DFT results

compound; symmetry; functional; remark; magnetic moment [μB/formula unit]
MnNiSe₃; R3̄, rhombohedral; PBEsol; not the ground state; 2.01
Ca2RuSnO6; I4/m; PBE; not the ground state; 2.0
LaOI; P4/nmm, tetragonal; r2SCAN+D4; -; 0.00
Fe₆GaGe; P4/mmm, tetragonal; LDA; -; 11.01
NdInVN3; P4/nmm; r2SCAN; 4f moments left out; 0.00
Sr₂Rh₄NiP₃; P4̄m2, tetragonal; r2SCAN; another spin order may be lower; 0.83
MnLi; Pm3̄m, cubic; LDA; not the ground state; 3.53
CoPt₃; Pm3̄m, cubic; r2SCAN+SOC; doubtful: the run may have ended in a false, metastable or unconverged electronic or spin state; 3.26